According to PET-MAD-S 1.6 (machine-learned potential), Ga4N3F3 (space group C2) has a conventional cell volume (20 atoms) of 214.8 Å³. At the r2SCAN+D3 level, intermetallic RhPt2 (space group P-3m1) shows a unit-cell volume of 44.10 Å³, a number of formula units Z of 1 and a volume per atom of 14.70 Å³. At the DFT (r2SCAN) level, intermetallic V4CrCo (space group P4/mmm) shows a conventional cell volume of 73.70 Å³ and a number of formula units Z of 1. According to DFT (r2SCAN), Pt3IrAl4 (space group R3) has a unit-cell volume (hexagonal axes, Z = 3) of 345.6 Å³. At the vdW-DF level, Cs2InH4F (space group P4/mmm) shows a unit cell volume of 193.9 Å³ and a number of formula units Z of 1. At the DFT (PBE) level, TaSn2GeO8 (space group I-42m) shows a volume of the conventional unit cell of 267.3 Å³ and a number of atoms in the cell of 24. According to r2SCAN+rVV10, potassium silver oxide (KAgO2) (space group C2/m) has a volume of the conventional unit cell (Z = 4) of 248.6 Å³ and a volume per atom of 15.54 Å³. According to r2SCAN+SOC, Nb4CN3 (space group P2/m) has a cell volume of 86.13 Å³ and a number of formula units Z of 1. At the DFT (PBEsol) level, chalcopyrite CuInSe2 shows a cell volume of 386.2 Å³, a number of atoms in the cell of 16 and a volume per atom of 24.14 Å³. At the r2SCAN+D3(BJ) level, GaAlPSb (space group Pmm2) shows a volume of the conventional unit cell of 96.75 Å³ and a number of formula units Z of 1. According to optB88-vdW, magnesium zinc oxide (Mg5ZnO6) (space group P31m) has a cell volume V of 147.6 Å³ and a number of formula units Z of 1. At the vdW-DF3-opt1 level, magnesium mercury sulfide (MgHgS2) (space group Pmc2_1) shows a volume of the unit cell of 192.7 Å³ and a number of formula units Z of 2. According to DFT (r2SCAN), Rb2SeCl4I2 (space group I4/mmm) has a conventional cell volume of 603.5 Å³ and a number of formula units Z of 2. At the DFT (r2SCAN) level, intermetallic FePtPd2Ni4 (space group P4mm) shows a unit-cell volume (Z = 1) of 100.3 Å³. According to DFT (r2SCAN), Pr5Ru2O12 (space group C2/m) has a unit cell volume of 566.6 Å³, a number of atoms in the cell of 38 and a volume per atom of 14.91 Å³. At the HSE06+D3(BJ) level, C8H10N2 (space group P21/c) shows a conventional cell volume of 354.8 Å³ and a number of atoms in the cell of 40. At the rVV10 level, Zr3S2Se4 (space group P-3m1) shows a unit cell volume of 226.1 Å³, a number of formula units Z of 1 and a volume per atom of 25.12 Å³. At the DFT (r2SCAN) level, CsNa2BN2 (space group I4/mmm) shows a conventional cell volume (Z = 2) of 198.9 Å³. At the DFT (PBE) level, mercury zinc telluride (HgZn3Te4) (space group P3m1) shows a volume of the unit cell of 250.2 Å³, a number of formula units Z of 1 and a volume per atom of 31.28 Å³. According to r2SCAN+rVV10, potassium calcium nickel arsenide (KCaNi4As4) (space group P4/mmm) has a unit cell volume (Z = 1) of 178.9 Å³. At the CHGNet 0.3.0+D3(BJ) (machine-learned potential) level, Cd3Zn2Se3STe (space group Cm) shows a cell volume V of 525.7 Å³ and a number of formula units Z of 2. According to SevenNet-l3i5 (machine-learned potential), Na2V2O3S3 (space group R3m) has a unit-cell volume (hexagonal axes, Z = 3) of 449.7 Å³ and a volume per atom of 14.99 Å³. According to r2SCAN0, 1T-VSe2 has a cell volume (Z = 1) of 67.23 Å³. At the DFT (r2SCAN) level, Ba2LaSbO6 (space group R-3) shows a conventional cell volume (hexagonal axes, Z = 3) of 484.9 Å³.